{"formula": "Ga₂TeS", "sg": "R3m, #160", "xc": "r2SCAN+D3(BJ)", "harmonic average of the effective mass of holes over crystal directions [m_e]": 0.423}
{"formula": "Al₅InN₄P₂", "sg": "R3, #146", "xc": "hybrid DFT (HSE06)", "remark": "doubtful: it includes the strain energy of another functional's geometry", "enthalpy of formation [eV per atom]": -0.80}
{"formula": "GaPdMg", "sg": "P-6m2, #187", "xc": "DFT (r2SCAN)", "unscreened free-electron (Drude) plasma energy [eV]": 6.50, "lowest of the three principal unscreened plasma energies [eV]": 4.93, "position of the lowest plasmon resonance [eV]": 13.48, "plasmonic quality factor −ε_1/ε_2 at 633 nm": 0.50, "solar energy absorption of an opaque layer [%]": 32, "T_lum (film thickness 10 nm) [%]": 26}
{"formula": "NiTiBaP₂", "sg": "I-4m2, #119", "xc": "DFT (r2SCAN)", "volume per atom [A^3/atom]": 20.2}
{"formula": "SnSiP₂", "sg": "I-42d, #122", "xc": "PET-OMAD-S (machine-learned potential)", "remark": "doubtful: the cell is unstable against strain in DFT", "elastic stiffness constant C11 [GPa]": 106.4, "elastic stiffness constant C12 [GPa]": 66.66, "elastic stiffness constant C13 [GPa]": 37.30, "elastic stiffness constant C33 [GPa]": 31.64, "elastic stiffness constant C44 [GPa]": 17.77}
{"formula": "orthorhombic YF₃", "case": "Snᵢ migration, net charge +4", "xc": "DFT (r2SCAN)", "migration barrier E_m in the [0 1 0] direction [eV]": 1.31, "upper bound on the 3D migration barrier [eV]": 1.88}
{"formula": "NiCu₂SiS₄", "sg": "Fmm2, #42", "xc": "DFT (r2SCAN)", "average Bader charge of Cu [e]": 0.56, "average Bader charge of Ni [e]": 0.78, "average Bader charge of Si [e]": 2.61, "average Bader charge of S [e]": -1.13}
{"formula": "PdNiSi₂", "sg": "P2₁/m, #11", "xc": "DFT (r2SCAN)", "unscreened free-electron (Drude) plasma energy [eV]": 5.20, "lowest of the three principal unscreened plasma energies [eV]": 4.84, "position of the lowest plasmon resonance [eV]": 19.90, "solar energy absorption of an opaque layer [%]": 46, "T_lum (film thickness 10 nm) [%]": 25, "spectral extent of optical hyperbolicity [eV]": 0.00}
{"formula": "LaCm₃(PO₄)₄", "sg": "Cm, #8", "xc": "DFT (r2SCAN)", "opposite-spin valence band edge below the VBM [eV]": 0.01, "opposite-spin conduction band edge above the CBM [eV]": 0.19}
{"formula": "Mg₂PbCl₆", "sg": "P-31m, #162", "xc": "r2SCAN+rVV10", "electric field gradient V_zz at Cl [×10²¹ V/m²]": -7.11, "η_Q(Cl)": 0.58, "Cl quadrupolar coupling constant C_Q (absolute value) [MHz]": 14.0, "max. NQR freq. (Cl) [MHz]": 7.40}
{"formula": "C₂₂H₁₆F₆O₂S₂", "sg": "P-1, #2", "xc": "r2SCAN+rVV10", "elastic constant C44 [GPa]": 5.3, "elastic constant C55 [GPa]": 8.5, "elastic constant C66 [GPa]": 5.7, "elastic constant C14 [GPa]": 2.1, "elastic constant C15 [GPa]": -1.1, "elastic constant C16 [GPa]": -3.0}
{"formula": "orthorhombic TaNaO₃", "sg": "Pnma, #62", "xc": "DFT (r2SCAN)", "electron density-of-states effective mass [m_e]": 1.3, "effective conduction band density of states (300 K) [cm⁻³]": 3.6e+19, "gap to the next-higher conduction band [eV]": 0.00, "effective mass of a hole (m*_h) [m_e]": 4.6, "hole density-of-states effective mass [m_e]": 11, "valence-band effective DOS at 300 K [cm⁻³]": 8.9e+20}
{"formula": "ZnPt₈Ba₃", "sg": "R3m, #160", "xc": "DFT (r2SCAN)", "volume per atom [A^3/atom]": 20.3}
{"formula": "RuAlSr₂O₆", "sg": "Fm-3m, #225", "xc": "DFT (r2SCAN)", "electric field gradient V_zz at Sr [×10²¹ V/m²]": 0.061, "η_Q(Sr)": 0.00, "Sr quadrupolar coupling constant C_Q (absolute value) [MHz]": 0.452, "max. NQR freq. (Sr) [MHz]": 0.075, "electric field gradient V_zz at Al [×10²¹ V/m²]": -0.114, "η_Q(Al)": 0.00}
{"formula": "Si3GeC6", "sg": "Cm", "xc": "hybrid DFT (HSE06)", "highest phonon frequency at q = 0 for the cell used in the calculation [cm⁻¹]": 997.9}
{"formula": "fcc Ir", "case": "uniaxial strain ∥ [111]: -2.25%", "xc": "PET-OMAD-S (machine-learned potential)", "strain energy [meV atom⁻¹]": 16.48, "axial stress under uniaxial loading (tensile positive) [GPa]": -16.77}